Computed values

[PBEsol] SnTi2O6 in C222: conventional cell volume (18 atoms) = 378.6 Å³
[PET-OMat-S (machine-learned potential)] Pd2Au3In2Sn3 in P2/m (remark: doubtful: it relaxed to a cell whose proportions differ from the given one's by over 8%): conventional cell volume = 219.4 Å³, number of formula units Z = 1, volume per atom = 21.94 Å³
[MS-B86bl] SrCu5 in F-43m: conventional cell volume = 369.0 Å³, number of formula units Z = 4
[r2SCAN] KPd4S8 in P-1: conventional cell volume (13 atoms) = 346.3 Å³
[PBE] ZnSnPAs in Cc: conventional cell volume = 394.3 Å³, number of formula units Z = 4
[r2SCAN+rVV10] KDyS2 in R-3m: conventional cell volume (hexagonal axes, 12 atoms) = 304.4 Å³
[r2SCAN] Na2Ta2O3S3 in R3: conventional cell volume (hexagonal axes) = 489.3 Å³, number of formula units Z = 3
[r2SCAN] Ti2TaNb3 in P3m1: conventional cell volume = 106.2 Å³, number of formula units Z = 1
[r2SCAN+rVV10] CsK2TlI4 in P2/m: conventional cell volume (Z = 1) = 368.2 Å³, volume per atom = 46.02 Å³
[rev-vdW-DF2] CsAgPtF6 in P312: conventional cell volume = 193.7 Å³, number of atoms in the cell = 9
[r2SCAN+rVV10] CsCu2P in I41/amd: conventional cell volume = 422.4 Å³, number of atoms in the cell = 16
[HSE06] Sc3ZnC in Cmcm: conventional cell volume = 366.1 Å³, number of atoms in the cell = 20
[r2SCAN] KPtAs in P63/mcm: conventional cell volume = 458.8 Å³, number of atoms in the cell = 18
[PET-OMat-S (machine-learned potential)] Li4ZnN2 in R-3m: conventional cell volume (hexagonal axes) = 220.0 Å³, number of formula units Z = 3, volume per atom = 10.48 Å³
[PET-OMAD-S (machine-learned potential)] CSi5 in Cmc21: conventional cell volume (Z = 4) = 424.1 Å³, volume per atom = 17.67 Å³
[r2SCAN] Sr2Au3Ga6 in P-62m: conventional cell volume (Z = 1) = 234.6 Å³
[PET-OMat-S (machine-learned potential)] Ag2ZnSnS4 in Pmc21: conventional cell volume = 379.6 Å³, number of formula units Z = 2
[HSEsol] MgZn2O3 in Cmc21: conventional cell volume = 277.9 Å³, number of atoms in the cell = 24, volume per atom = 11.58 Å³
[PBEsol] PrAgSb2 in P4/nmm: conventional cell volume = 194.3 Å³, number of formula units Z = 2, volume per atom = 24.28 Å³
[rev-vdW-DF2] CdI2-type GeI2 in P-3m1: conventional cell volume (3 atoms) = 107.1 Å³
[PBE0] cubic perovskite EuTiO3: conventional cell volume (Z = 1) = 59.05 Å³
[OFR2] CaRh2GaSi in I4mm: conventional cell volume = 171.0 Å³, number of atoms in the cell = 10
[PET-MAD-S 1.6 (machine-learned potential)] Si4GeSn3 in P2: conventional cell volume = 204.5 Å³, number of atoms in the cell = 8, volume per atom = 25.57 Å³
[PBE] Mn2Fe4HgGe in R-3m (remark: not the ground state): conventional cell volume (hexagonal axes) = 310.5 Å³, number of atoms in the cell = 24, volume per atom = 12.94 Å³